First-principles data

Cd2HgTe5Zn2 (space group R3m), ordered R3m structure with 10% unlike-atom pairs; r²SCAN; density: 6.081 g/cm³; mean distance to the nearest neighbour: 2.735 Å; lattice constant a: 4.511 Å; lattice constant c: 111.0 Å
Ga2MnP4Zn2 (space group P222_1); r²SCAN+rVV10; density: 4.44 g/cm³; energy above competing phases: 15 meV/atom; cohesive energy: 3.43 eV/atom
AlFe2Mn (space group I4/mmm); r²SCAN; density: 6.36 g/cm³; energy above competing phases: 86 meV/atom; cohesive energy: 4.14 eV/atom; states at Fermi level: 0.73 per eV per atom
half-Heusler FeTeZr; r²SCAN+rVV10; density: 8.29 g/cm³; energy above competing phases: 246 meV/atom; cohesive energy: 4.94 eV/atom
cotunnite-type F2Mn; r²SCAN+U; density: 4.78 g/cm³; energy above competing phases: 57 meV/atom; vs experiment: F2Mn (P42/mnm): density = 3.891 g/cm³ (298 K)
HgTe (space group P6_3/mmc), pressurized to 1 GPa; PBEsol; density: 8.337 g/cm³; change in volume: -2.772 %; vs experiment: HgTe (F-43m) at ambient pressure: density = 8.17 g/cm³
Ca3Bi2 (space group P-3m1); r²SCAN+rVV10; density: 5.11 g/cm³; energy above competing phases: 27 meV/atom; cohesive energy: 3.38 eV/atom
amorphous indium-tellurium-selenium-sulfur (12 at.% In, 71 at.% Te, 6 at.% Se and 11 at.% S); r²SCAN+rVV10 (remark: a learned potential made the glass; the alloy has partly unmixed); density: 5.56 g/cm³
Hf5N3Sn2 (space group R-3m); r²SCAN; density: 12.53 g/cm³; energy above competing phases: 60 meV/atom; cohesive energy: 6.52 eV/atom; states at Fermi level: 0.29 per eV per atom
CoGaLa2O6 (space group R-3); r²SCAN+U; density: 7.34 g/cm³; energy above competing phases: -3 meV/atom
Zn3BeSe4 (space group I-42m); r²SCAN+rVV10; density: 5.16 g/cm³; energy above competing phases: 9 meV/atom; cohesive energy: 3.32 eV/atom
AuRhSc (space group P6_3/mmc); r²SCAN; density: 11.4 g/cm³